Calculations on monoclinic LaAs2 (lanthanum diarsenide) (P21/c) with a photovoltaic cell's simulation (drift-diffusion, with HSE06's gap and AMSET on r2SCAN's bands) yield a cell efficiency under the laser at 638 nm of 0.821 %, a fill factor under the laser at 638 nm of 33 %, a short-circuit current per watt under the laser at 638 nm of 509 mA/W and an open-circuit voltage under the laser at 638 nm of 0.05 V.